formula & space group & system & method & remark & highest zone-center phonon frequency [cm-1] \\
\hline
monoclinic HfMo2O8 & C2/c & -1.5% uniaxial strain along [100] & DFT-PBEsol & without LO-TO splitting & 1008 \\